Calculated properties

Calculations on LiIn2 (F-43m) with PBEsol with the coupling to phonons yield a Sommerfeld coefficient γ of 4.41 mJ/(mol K²).